Q: What cell volume V has been measured for AlCr2 (tetragonal, I4/mmm, Z = 2)?
A: 78.04 Å³, or 13.01 Å³ per atom.